Calculations on an iron atom occupying a gallium lattice site (Fe_Ga) in β-GaN (in the growth that favours it most) with r²SCAN with HSE06 band edges yield a formation energy with the Fermi level at midgap of 1.45 eV.
Calculations on a tin atom occupying an indium lattice site (Sn_In) in ScInSe₂ (space group R3m) (in the growth that favours it most) with r²SCAN+rVV10 with HSE06 band edges yield a formation energy with the Fermi level at midgap of 0.63 eV.
With r²SCAN with HSE06 band edges, we obtain for a vacant silicon site (Va_Si) in Cd₃SiO₅ (space group P4/nmm) (in the growth that favours it most) (remark: further charges may be stable) a formation energy with the Fermi level at midgap of 4.84 eV.
With r²SCAN with HSE06 band edges, we obtain for Cu vacancy in Cu2ZnSiS4 (space group Pmn21) (in the growth that favours it most) a formation energy with the Fermi level at midgap of -0.32 eV.
Calculations on a cobalt atom occupying a magnesium lattice site (Co_Mg) in ordered Mg₀.₅Cd₀.₅Te₀.₅Se₀.₅ (space group R3m) (in the growth that favours it most) with r²SCAN+rVV10 with HSE06 band edges yield a formation energy with the Fermi level at midgap of 0.45 eV.
With r²SCAN with HSE06 band edges, we obtain for a fluorine atom occupying an oxygen lattice site (F_O) in BaSnSi₃O₉ (space group P6̄c2) (site 12l at 0.09 0.41 0.11, in the growth that favours it most) a formation energy with the Fermi level at midgap of 0.78 eV.
With r²SCAN with HSE06 band edges, we obtain for a vacant oxygen site (Va_O) in Ba₃ZnON₂ (space group P4/mmm) (in the growth that favours it most) (remark: further charges may be stable) a formation energy with the Fermi level at midgap of 0.30 eV.
With r²SCAN with HSE06 band edges, we obtain for a native oxygen interstitial (Oᵢ) in LuY₃O₆ (space group C2) (in the growth that favours it most) a formation energy with the Fermi level at midgap of 0.33 eV.
With r²SCAN+rVV10 with HSE06 band edges, we obtain for N on Se's site in Bi2MgSe4 (space group R-3m) (site 6c at 0 0 0.13, in the growth that favours it most) a formation energy with the Fermi level at midgap of 2.60 eV.
Calculations on selenium on the zinc site (Se_Zn) in ordered ZnTe₀.₁₂₅Se₀.₈₇₅ (space group F4̄3m) (site 16e at 0.13 0.13 0.13, in the growth that favours it most) with r²SCAN with HSE06 band edges yield a formation energy with the Fermi level at midgap of 2.59 eV.
Calculations on a lithium atom occupying a calcium lattice site (Li_Ca) in Ba₃Ca₂Si₂N₆ (space group C2/c) (in the growth that favours it most) with r²SCAN with HSE06 band edges (remark: further charges may be stable) yield a formation energy with the Fermi level at midgap of 0.89 eV.
With r²SCAN+rVV10 with HSE06 band edges, we obtain for Fe on Ga's site in wurtzite GaSb (space group P63mc) (in the growth that favours it most) a formation energy with the Fermi level at midgap of 1.11 eV.
With r²SCAN with HSE06 band edges, we obtain for a native yttrium interstitial (Yᵢ) in Y₂MoO₃(SeO₃)₃ (space group P1̄) (in the growth that favours it most) a formation energy with the Fermi level at midgap of 4.44 eV.
Calculations on a vacant bismuth site (Va_Bi) in Bi₂Se₂S (space group Pnma) (site 4c at 0.01 0.25 0.17, in the growth that favours it most) with r²SCAN+rVV10 with HSE06 band edges yield a formation energy with the Fermi level at midgap of 1.16 eV.
Calculations on a cobalt atom occupying a scandium lattice site (Co_Sc) in SrCuScSe₂S (space group Cmcm) (in the growth that favours it most) with r²SCAN with HSE06 band edges yield a formation energy with the Fermi level at midgap of 0.87 eV.
With r²SCAN with HSE06 band edges, we obtain for a chlorine atom occupying an oxygen lattice site (Cl_O) in Bi₂Ti₄O₁₁ (space group C2/c) (site 8f at 0.18 0.26 0.72, in the growth that favours it most) (remark: further charges may be stable) a formation energy with the Fermi level at midgap of 1.04 eV.
Calculations on Tm substituting for Cu in Cu2HfSTe2 (space group C2/m) (Wyckoff 4i, x = 0.05, y = 0, z = 0.14, growth conditions giving the defect its lowest formation energy) with r²SCAN with HSE06 band edges yield a formation energy with the Fermi level at midgap of 2.20 eV.
With r²SCAN with HSE06 band edges, we obtain for a samarium atom occupying a strontium lattice site (Sm_Sr) in SrSi₇P₁₀ (space group P1) (in the growth that favours it most) a formation energy with the Fermi level at midgap of 0.85 eV.
With r²SCAN+rVV10 with HSE06 band edges, we obtain for zinc on the tellurium site (Zn_Te) in ordered Mg₀.₅Zn₀.₅Te (space group I4̄2d) (in the growth that favours it most) a formation energy with the Fermi level at midgap of 2.90 eV.
With r²SCAN with HSE06 band edges, we obtain for a vacant hafnium site (Va_Hf) in CeHf₃O₈ (space group P1̄) (site 2i at 0.23 0.71 0.99, in the growth that favours it most) (remark: further charges may be stable) a formation energy with the Fermi level at midgap of 5.06 eV.
Calculations on N on O's site in Zn3O(SO4)2 (space group P21/m) (site 2e at 0.13 0.25 0.01, in the growth that favours it most) with r²SCAN with HSE06 band edges yield a formation energy with the Fermi level at midgap of 3.18 eV.
With r²SCAN with HSE06 band edges, we obtain for P on Si's site in Ca4Si2O7F2 (space group P21/c) (site 4e at 0.35 0.69 0.88, in the growth that favours it most) a formation energy with the Fermi level at midgap of -0.22 eV.
With r²SCAN with HSE06 band edges, we obtain for O vacancy in Ag2TeO3 (space group P21/c) (site 4e at 0.14 0.61 0.63, in equilibrium with the phases into which the crystal would decompose) (remark: further charges may be stable; From another starting structure this defect rearranged the whole cell, so a lower form exists, its energies are upper limits, and its levels may be wrong) a formation energy with the Fermi level at midgap of 1.73 eV.
Calculations on vanadium on the copper site in sulvanite-type Cu₃VTe₄ (in the growth that favours it most) with r²SCAN+rVV10 with HSE06 band edges yield a formation energy with the Fermi level at midgap of 1.37 eV.
With r²SCAN with HSE06 band edges, we obtain for a cobalt atom occupying a lithium lattice site (Co_Li) in K₂LiAlP₂ (space group Ibam) (in the growth that favours it most) (remark: further charges may be stable) a formation energy with the Fermi level at midgap of 1.09 eV.
With r²SCAN with HSE06 band edges, we obtain for Na on Ca's site in CaCN2 (space group R-3m) (in the growth that favours it most) (remark: further charges may be stable) a formation energy with the Fermi level at midgap of 0.85 eV.
With r²SCAN with HSE06 band edges, we obtain for an aluminum atom occupying a silicon lattice site (Al_Si) in antifluorite Mg₂Si (in the growth that favours it most) a formation energy with the Fermi level at midgap of 1.01 eV.
With r²SCAN with HSE06 band edges, we obtain for S vacancy in Ag2MgGeS4 (space group I-4) (in the growth that favours it most) (remark: further charges may be stable) a formation energy with the Fermi level at midgap of 1.83 eV.
With r²SCAN+rVV10 with HSE06 band edges, we obtain for selenium on the zinc site (Se_Zn) in ordered Cd₀.₅Zn₀.₅Se (space group P3m1) (in the growth that favours it most) (remark: further charges may be stable) a formation energy with the Fermi level at midgap of 1.28 eV.
With r²SCAN with HSE06 band edges, we obtain for a hydrogen interstitial defect (Hᵢ) in ordered Hf₀.₅Zr₀.₅O₂ (space group P4̄m2) (in the growth that favours it most) a formation energy with the Fermi level at midgap of 1.28 eV.
With r²SCAN with HSE06 band edges, we obtain for Li on Cd's site in chalcopyrite CdSiAs2 (space group I-42d) (in the growth that favours it most) a formation energy with the Fermi level at midgap of 0.06 eV.
With r²SCAN with HSE06 band edges, we obtain for sulfur on the selenium site (S_Se) in Cu₆Zn₃Sn₃Se₄S₈ (space group Cm) (site 2a at 0.22 0 0.42, in the growth that favours it most) a formation energy with the Fermi level at midgap of -0.03 eV.